Computed values

| compound | space group | theory | result |
|---|---|---|---|
| La2SnPbO2 | P4mm | r2SCAN | volume of the conventional unit cell (6 atoms) 143.3 Å³; volume per atom 23.88 Å³ |
| BaPtBi | P-6m2 | r2SCAN | volume of the conventional unit cell 94.17 Å³; number of formula units Z 1 |